At the Boltzmann equation in r2SCAN level, Li4V2F9 [P-3c1] shows a fraction of the phonon thermal conductivity carried by interband tunneling at 300 K (r2SCAN BTE) of 23.19 % and a r2SCAN BTE mode-averaged phonon linewidth normalized by frequency at 300 K of 4.09 %.